## monoclinic Sc8PtAg2 [C2/m]
r²SCAN results
unit cell volume (Z = 2): 478.3 Å³
volume per atom: 21.74 Å³

## tetragonal Ta4Pt5Zn [P4/mmm]
PBEsol results
unit-cell volume: 155.3 Å³
number of formula units Z: 1
volume per atom: 15.53 Å³

## monoclinic LuCd2TaO6 [P2_1/c]
HSE06 results
unit-cell volume (20 atoms): 251.6 Å³
volume per atom: 12.58 Å³

## cubic SrZnYTaO6 [F-43m]
SCAN+rVV10 results
unit cell volume (40 atoms): 494.7 Å³
volume per atom: 12.37 Å³